We ran BEEF-vdW on Bi1 S1 Sb1 Se2 (space group Pm) and found that its average electron effective mass is 0.19 m_e.